crystal	symmetry	functional	Tc with μ* = 0.10 [K]	Tc with μ* = 0.16 [K]
NiLa₂Sb₄	P4̄m2	PBEsol with spin–orbit coupling	0.42	0.00
LaRu2B2	Fddd	r2SCAN meta-GGA	0.75	0.10
CaSi3	I4/mmm	r2SCAN meta-GGA	3.4	1.1
Ba3Ge2N2	P21/m	r2SCAN meta-GGA	0.00	0.00